DFT results

Crystal; Symmetry; Method; Result
MgPdSi; Pnma; DFT (r2SCAN); "unit cell volume 193.0 Å³; number of formula units Z 4"
Co5GeB2; I4/mcm; DFT (r2SCAN); unit cell volume (Z = 4) 308.2 Å³
GaBP₂; P3m1; DFT-LDA; "conventional cell volume 122.5 Å³; number of atoms in the cell 8; volume per atom 15.31 Å³"
Li₄SnO₄; P4̄3m; r2SCANh; unit cell volume (9 atoms) 89.82 Å³
PbZr₃O₈; Cmmm; DFT (PBEsol); volume of the conventional unit cell (24 atoms) 314.4 Å³
La₄Al₂O; I4/mmm; HSE03; "unit cell volume 403.6 Å³; number of formula units Z 2"
GaSc₂InN₄; P4/mmm; SevenNet-0 (machine-learned potential); "conventional cell volume 92.54 Å³; number of formula units Z 1"
Pb₂OBr₂; Cmmm; SevenNet-0 (machine-learned potential); cell volume (Z = 2) 281.8 Å³
Hf3Zr3Fe8In2; Cm; PET-OMat-S (machine-learned potential); cell volume V (32 atoms) 491.8 Å³
TiFeIrGa; F4̄3m; DFT (PBEsol); "unit cell volume (16 atoms) 208.3 Å³; volume per atom 13.02 Å³"
Nb₃VMo₂Si₄; Amm2; PET-MAD-S 1.6 (machine-learned potential); volume of the conventional unit cell (20 atoms) 298.4 Å³
Be₂SnGePAs₃; P1; PET-OMAD-S (machine-learned potential); "unit-cell volume 161.0 Å³; number of formula units Z 1; volume per atom 20.13 Å³"
Fe₂NiP; I4̄; DFT (PBEsol); conventional cell volume (32 atoms) 338.4 Å³
CdLuAsS; R3m; DFT (PBEsol); "unit cell volume (hexagonal axes) 333.8 Å³; number of formula units Z 3"
Hf₂NbCr₂N₅; R3m; MACE-MPA-0 (machine-learned potential); "volume of the unit cell (hexagonal axes) 311.4 Å³; number of formula units Z 3; volume per atom 10.38 Å³"
BaAg₂Ge₃; P6/mmm; SevenNet-l3i5 (machine-learned potential); "unit cell volume (6 atoms) 137.2 Å³; volume per atom 22.86 Å³"
BaSrZr2O6; Fm-3m; DFT (PBEsol); "unit cell volume 573.0 Å³; number of formula units Z 4"
hollandite titania; -; PET-OMAD-S (machine-learned potential); "unit cell volume 303.8 Å³; number of formula units Z 8"
Ho₃NTe₃; Pnma; hybrid DFT (HSE06); unit cell volume (28 atoms) 808.4 Å³
C (carbon); Fd3̄m; RPBE; "unit cell volume 46.68 Å³; number of atoms in the cell 8"
LaBiAl2O6; P4/nbm; DFT (PBEsol); cell volume (Z = 2) 214.6 Å³
vacancy-ordered double perovskite cesium titanium(IV) chloride; -; DFT (PBE); "unit cell volume 1181 Å³; number of formula units Z 4; volume per atom 32.79 Å³"
Hf2WC3; P-3m1; DFT (r2SCAN); volume of the conventional unit cell (6 atoms) 69.90 Å³
Rb₂NaZnF₆; Fm3̄m; PET-MAD-S 1.6 (machine-learned potential); "conventional cell volume (Z = 4) 592.9 Å³; volume per atom 14.82 Å³"
Pb₂ScNbO₆ (PSN); Amm2; PET-OMAD-S+D3(BJ) (machine-learned potential); "cell volume 266.9 Å³; number of formula units Z 2; volume per atom 13.35 Å³"
Zr₆CSb; R3̄; vdW-DF-cx; "volume of the conventional unit cell (hexagonal axes) 490.9 Å³; number of atoms in the cell 24; volume per atom 20.46 Å³"
Rb₂SnBrCl₅; I4mm; PET-OMat-S+D3(BJ) (machine-learned potential); "cell volume 540.0 Å³; number of atoms in the cell 18"
SrCl₄; P1̄; r2SCAN+D3(BJ)-ATM; "unit cell volume 284.7 Å³; number of formula units Z 2"
CaRh₂Ga₃; P6/mmm; DFT (r2SCAN); cell volume (18 atoms) 309.2 Å³
HfTaVN; P4/nmm; DFT (r2SCAN); "unit cell volume (8 atoms) 111.4 Å³; volume per atom 13.93 Å³"
rock-salt tin monoarsenide; -; DFT (PBEsol); "unit-cell volume 186.9 Å³; number of atoms in the cell 8"
Cd₃S₂Te; R3m; PET-OMAD-S (machine-learned potential); cell volume V (hexagonal axes, Z = 3) 498.0 Å³